crystal & space group & case & functional & remark & result \\
\hline
Sn$_{3}$Rh$_{2}$ & #194 & - & DFT-r2SCAN & - & ΔE$_{f}$ -0.40 eV/atom \\
In$_{5}$Ni & #140 & - & rVV10 & - & N(E) within ~0.4 eV of E$_{F}$ 0.364 states/eV per atom \\
CdSnAsSb & Cc & (010) surface, 13.4 Å film & DFT-PBEsol & - & theoretical lowest direct band-gap energy E$_{dir}$ 0.467 eV \\
GaNaGeSe$_{4}$ & #82 & - & SCAN & - & theoretical VBM–CBM gap 2.29 eV \\
YRh3Ge2 & Imma & - & DFT-r2SCAN & - & C$_{44}$ 93.1 GPa; C$_{55}$ 73.5 GPa; C$_{66}$ 76.9 GPa \\
In$_{2}$Ag$_{4}$La & #139 & - & DFT-r2SCAN & - & ε$_{2}$^inter(0.5 eV) 71; ε$_{2}$^inter(0.75 eV) 40; ε$_{2}$^inter(1 eV) 33; ε$_{2}$^inter(1.25 eV) 31; ε$_{2}$^inter(1.5 eV) 29; ε$_{2}$^inter(2 eV) 24 \\
cubic hafnium oxide (110) covered by tetragonal CdZnTe$_{2}$(112) [zincblende (110)] & - & - & r²SCAN+rVV10 & - & work of interfacial separation 0.790 J m-2; shortest interfacial contact distance 1.87 Å; dipole potential step across the interface 1.53 eV \\
CCl3F3Ge & C2/m & on the lattice of CCl3F3Si & r²SCAN+rVV10+SOC & - & theoretical VBM–CBM gap 5.14 eV \\
GaCu$_{3}$Te$_{4}$ & #121 & constrained to the Ag$_{3}$GaTe$_{4}$ lattice & DFT-PBEsol & - & c$_{33}$ 40.26 GPa; c$_{44}$ 20.65 GPa; ν$_{VRH}$ 0.247; polycrystalline longitudinal elastic wave velocity v$_{l}$ 2.925 km/s; transverse elastic wave velocity in the polycrystal 1.696 km/s; θ$_{D}$^el 180.8 K \\
AlAuSr$_{2}$ & #160 & - & DFT-PBEsol & without LO-TO splitting & maximum zone-center phonon frequency (no LO-TO splitting) 265 cm-1 \\
sanmartinite (WZnO$_{4}$) & - & r²SCAN-relaxed geometry & G0W0 and the Bethe-Salpeter equation, for the lowest exciton, which may be dark or indirect & - & theoretical E$_{g}$^opt 4.12 eV \\
CdAlSbPo & R3m & - & r²SCAN+rVV10 & - & m*$_{DOS}$ (electrons) 0.052 m_0; N$_{c}$ at room temperature 2.9e+17 per cm³; energy separation between the two lowest conduction bands 0.75 eV; hole effective mass 0.40 m_0; hole DOS effective mass 1.0 m_0; effective density of states at the valence band edge at room temperature 2.6e+19 per cm³ \\
Ba2PdSe & R-3m & - & DFT-PBEsol & - & frequency of the lowest Γ-point optical mode (negative values denote imaginary frequencies) 65.63 cm-1 \\
ZrHfO$_{4}$ & #7 & defect pair of lanthanum replacing hafnium and magnesium replacing hafnium (LaHf–MgHf), ordered arrangement of the alloy atoms & DFT-r2SCAN & - & metastable E(-/2-) - E$_{VBM}$ 0.98 eV; metastable E(2-/3-) - E$_{VBM}$ 0.80 eV \\
sillenite bismuth silicon oxide (100) covered by aragonite-type lanthanum borate (101) & - & - & r²SCAN+rVV10 & - & work of interfacial separation 0.936 J m-2; shortest interfacial contact distance 2.18 Å; dipole potential step across the interface -0.561 eV \\
LuBr2Cl & P1 & - & rVV10 & - & frequency of the lowest Γ-point optical mode (negative values denote imaginary frequencies) 48.73 cm-1 \\
double perovskite IrYSr$_{2}$O$_{6}$ & #14 & (10$\bar{1}$) surface, O-terminated, with O and O beneath & DFT-r2SCAN & - & E$_{vac}$ − E$_{F}$ 4.54 eV \\
W$_{4}$O$_{11}$I$_{2}$ & #15 & - & r²SCANh & - & cell volume per atom 17.4 Å3/atom \\
a-Si$_{0.62}$Al$_{0.22}$Ca$_{0.16}$O$_{1.73}$ & - & - & r²SCAN+rVV10 & a learned potential made the glass & harmonic vibrational heat capacity per unit mass at 100 K 0.269 J g⁻¹ K⁻¹; harmonic vibrational heat capacity per unit mass at 150 K 0.423 J g⁻¹ K⁻¹; harmonic vibrational heat capacity per unit mass at 200 K 0.551 J g⁻¹ K⁻¹; harmonic vibrational heat capacity per unit mass at 250 K 0.655 J g⁻¹ K⁻¹; harmonic vibrational heat capacity per unit mass at room temperature 0.742 J g⁻¹ K⁻¹; harmonic vibrational heat capacity per unit mass at 400 K 0.870 J g⁻¹ K⁻¹ \\
Mg2LaCu & F-43m & - & vdW-DF2 & - & N(E) within ~0.2 eV of E$_{F}$ 0.515 states/eV per atom; mean Fermi velocity ⟨v$_{F}$⟩ 3.566 10⁵ m/s \\
GeP$_{3}$ & #166 & - & r²SCAN+rVV10 & - & F$_{vib}$(50 K) 46 meV atom⁻¹; F$_{vib}$(100 K) 44 meV atom⁻¹; F$_{vib}$(200 K) 31 meV atom⁻¹; F$_{vib}$(298 K) 9 meV atom⁻¹; F$_{vib}$(600 K) -98 meV atom⁻¹; F$_{vib}$(1000 K) -299 meV atom⁻¹ \\
CdSiN2 & I-42d & electrons & r²SCAN + spin-orbit coupling & - & Seebeck coefficient at room temperature and a carrier concentration of 1e+18 cm⁻³ -347 μV K⁻¹; Seebeck coefficient at room temperature and a carrier concentration of 1e+19 cm⁻³ -164 μV K⁻¹; Seebeck coefficient at room temperature and a carrier concentration of 1e+20 cm⁻³ -47 μV K⁻¹ \\
SrBaAs$_{2}$ & #189 & - & r²SCAN and r²SCAN+rVV10 & - & ε(0) 12.5 \\
C$_{2}$H$_{10}$MoN$_{2}$O$_{10}$S$_{2}$ & #15 & - & r²SCAN+U+rVV10 & - & Pugh ratio (K/G) 1.78; longitudinal sound velocity 4.47 km/s; speed of sound (transverse waves) 2.53 km/s; Debye sound velocity v$_{D}$ 2.82 km/s; Θ$_{D}$ 404 K; glass limit of κ$_{lat}$ 1.2 W/m·K \\
CoInGaO4 & Imma & - & r²SCAN+U & - & number of 4s electrons per gallium atom in filled states 0.5; occupied Ga 4s band centre relative to the VBM -6.35 eV; number of 4p electrons per gallium atom in filled states 0.7; occupied Ga 4p band centre relative to the VBM -4.16 eV; number of 2p electrons per oxygen atom in filled states 5.0; occupied O 2p band centre relative to the VBM -3.13 eV \\
Ce2NBr & P63/mmc & - & DFT-r2SCAN & - & ΔE$_{f}$ -1.65 eV/atom \\
Au$_{4}$Cu$_{8}$Ge & #25 & - & DFT-r2SCAN & - & real permittivity ε′ at 633 nm -14; imaginary dielectric function ε$_{2}$(633 nm) 11 \\
CoAg$_{2}$F$_{4}$ & #61 & - & r²SCAN+U shifted to the HSE06 gap & - & theoretical excess of the optical onset over the energy gap 0.95 eV; direct absorption edge (α = 10 μm⁻¹) 4.64 eV; α at 589 nm (direct transitions only) 0.00 per μm; limiting efficiency of a 0.5-micrometre-thick solar cell based on the direct absorption spectrum 3.5 % \\
SnCsI$_{3}$ & #62 & - & vdW-DF3-opt2 & it relaxed far from the starting structure & ΔE$_{f}$ -0.96 eV/atom \\
NpBaCs$_{2}$F$_{8}$ & #119 & - & r²SCAN+U & - & barium electric field gradient (V$_{zz}$) -0.42 ×10²¹ V/m²; η of the EFG at Ba 0.00; Ba quadrupolar coupling magnitude 2.39 MHz; highest nuclear quadrupole resonance frequency of barium 1.20 MHz; fluorine electric field gradient (V$_{zz}$) 4.73 ×10²¹ V/m²; η of the EFG at F 0.13 \\
Cd$_{2}$SeS & #156 & - & r²SCAN + spin-orbit coupling & - & intrinsic Seebeck coefficient at 600 K with DOS scattering -973 μV K⁻¹; intrinsic Seebeck coefficient at 900 K with DOS scattering -650 μV K⁻¹ \\
Sn$_{4}$AlZn$_{3}$Ba$_{2}$ & #115 & - & DFT-r2SCAN & - & N(E$_{F}$) 0.19 per eV per atom \\